DFT results

compound & space group & case & method & remark & result \\
\hline
pyrochlore Tm₂Ru₂O₇ & - & - & PBEsol+U & - & static permittivity 20.1 \\
monoclinic FePd₆Cu₂ & C2/m, #12 & - & r2SCAN with spin–orbit coupling & - & spin magnetisation 0.46 T \\
trigonal RbMnTc₂O₈ & P3̄, #147 & - & hybrid DFT (HSE06) & - & computed gap of one spin 2.58 eV \\
Hf3Au4Sn4 & Cm & - & DFT (r2SCAN) & - & density 11.33 g/cm³; energy above competing phases 16 meV/atom; cohesive energy 4.58 eV/atom \\
monoclinic Sr₄GeSeI₂ & P2/m, #10 & - & hybrid DFT (HSE06) & - & computed smallest direct gap 0.676 eV \\
triclinic Ti₁₁O₁₈ & P1, #1 & - & r2SCAN+U & - & elastic constant (C44) 74.9 GPa; elastic constant (C55) 76.1 GPa; elastic constant (C66) 67.5 GPa; elastic constant (C14) -2.1 GPa; elastic constant (C15) -7.5 GPa; elastic constant (C16) 0.6 GPa \\
a-O₆₀Zn₂₀Sn₂₀ & - & Ge-for-Zn substitution, average over sites, Fermi level at the valence band maximum, relative to elemental Ge and hexagonal close-packed Zn & DFT (r2SCAN) & the same calculation in HSE06 failed its lab check; a learned potential made the glass & formation energy (charge +2) -2.76 eV; formation energy (charge 0) 0.87 eV \\
orthorhombic Na₂PbTeSe & Cmcm, #63 & - & r2SCAN+rVV10 shifted to the HSE06 gap & - & computed onset above band gap 0.60 eV; onset of direct absorption at 10 per μm 2.15 eV; direct absorption at 589 nm 8.7 per μm; efficiency of an ideal solar cell 0.5 μm thick by direct absorption 16.6 % \\
tetragonal CaPtLi₂ & P4/mmm, #123 & - & hybrid DFT (HSE06) & without LO-TO splitting & top optical phonon 393 cm⁻¹ \\
HfTi2Te6 & P-31m & - & r2SCAN+rVV10 & - & states at Fermi level with spin-orbit coupling 0.39 per eV per atom \\
cubic TiNbMoCu & F4̄3m, #216 & - & DFT (r2SCAN) & - & lowest optical phonon at the zone centre (negative if imaginary) 173.6 cm⁻¹ \\
a-As₄₃Sb₁₈Se₃₉ (at.%) & - & - & r2SCAN+rVV10 & a learned potential made the glass; this method failed its lab check; its conductivities tend to be low & Allen-Feldman thermal conductivity at 300 K 0.157 W/(m K); thermal diffusivity at 300 K 0.113 mm²/s \\